First-principles data

r²SCAN gives the (0001) face of Al2 F9 Sc1 [P-3m1] (terminated by a half-occupied layer of F, with Al beneath) an occupied surface-state level above the bulk VBM of 1.14 eV, an energy separation of unfilled surface states below the conduction-band bottom of 0.63 eV and a mean of the two principal surface stresses (tension positive) of -0.2 N/m.
r2SCAN+rVV10 gives the (011) face of Cs1 S4 Si1 Sm1 [P2_12_12_1] (terminated by a half-occupied layer of S, with a half-occupied layer of Sm, S, Si, a half-occupied layer of S and S beneath) (remark: 4f levels left out) an occupied surface-state level above the bulk VBM of 0.28 eV and a mean of the two principal surface stresses (tension positive) of 0.1 N/m.
r²SCAN gives the (10-14) face of Ga1 O12 P3 Zr2 [R-3c] (ZrO2-terminated, with O beneath) an occupied surface-state level above the bulk VBM of 1.21 eV, an energy separation of unfilled surface states below the conduction-band bottom of 0.96 eV and a mean of the two principal surface stresses (tension positive) of 0.5 N/m.
r2SCAN+U predicts that the (001) surface of Na3CoO3 [P-1] (ending in Na over O) has an occupied surface-state level above the bulk VBM of 0.16 eV and a mean of the two principal surface stresses (tension positive) of -0.1 N/m.
r²SCAN predicts that the (11-20) face of MgS (magnesium sulphide) [R3m] (MgS-terminated, with MgS beneath) has an occupied surface-state level above the bulk VBM of 0.21 eV and a mean of the two principal surface stresses (tension positive) of 0.1 N/m.
r2SCAN+U predicts that the (011) face of V(PO4)F (vanadium fluorophosphate) [P-1] (O-terminated, with F and PO beneath) has an occupied surface-state level above the bulk VBM of 0.15 eV and a mean of the two principal surface stresses (tension positive) of 1.6 N/m.
r2SCAN+U gives the (010) face of F6 Ga2 Mn1 [C2/c] (terminated by 2 F, with 2 F and 2 Ga beneath) an occupied surface-state level above the bulk VBM of 0.36 eV, an energy separation of unfilled surface states below the conduction-band bottom of 0.15 eV and a mean of the two principal surface stresses (tension positive) of 0.0 N/m.
r2SCAN+rVV10 predicts that the (1-10) surface of NaP15 [P-1] (ending in half a plane of P over 2 P, 2 P, P, half a plane of P and 2 P) has an occupied surface-state level above the bulk VBM of 0.24 eV and a mean of the two principal surface stresses (tension positive) of 0.0 N/m.